Simulation summary

GGA-PBEsol run on LiCr2B6 (space group P6/mmm, no. 191) finished: cell volume V = 66.87 Å³, number of formula units Z = 1
r²SCAN run on Ca3Ni2Ge3 (space group Cmcm, no. 63) finished: cell volume V (32 atoms) = 633.0 Å³
GGA-PBE run on LiSnSb (space group F-43m, no. 216) finished: cell volume V (Z = 4) = 295.2 Å³
r²SCAN run on NbWCP (space group Pmma) finished: cell volume V (Z = 2) = 105.2 Å³, volume per atom = 13.15 Å³
PET-OMAD-S (machine-learned potential) run on Bi2Se3 (space group R-3m) finished: cell volume V (hexagonal axes, 15 atoms) = 399.5 Å³
GGA-PBEsol run on MoFe2Pt3 (space group P4/mmm, no. 123) finished: cell volume V = 83.52 Å³, number of atoms in the cell = 6, volume per atom = 13.92 Å³
LAK run on Sn3Ge2Si (space group Cm) finished: cell volume V (12 atoms) = 357.9 Å³, volume per atom = 29.83 Å³
MACE-MPA-0+D3(BJ) (machine-learned potential) run on Mg2GaAl3O8 (space group Cm, no. 8) finished: cell volume V = 283.7 Å³, number of atoms in the cell = 28
EAM (force field) run on Ta2W2Mo (space group I4mm, no. 107) finished: cell volume V (Z = 2) = 165.7 Å³, volume per atom = 16.57 Å³
r²SCAN run on ZnPb3Si2 (space group Pn-3m, no. 224) finished: cell volume V (12 atoms) = 323.3 Å³
GGA-PBEsol run on BaHgGe (space group P63/mmc, no. 194) finished: cell volume V (Z = 2) = 176.1 Å³
r²SCAN run on Li8CaZn4 (space group I4/mmm, no. 139) finished: cell volume V = 465.7 Å³, number of atoms in the cell = 26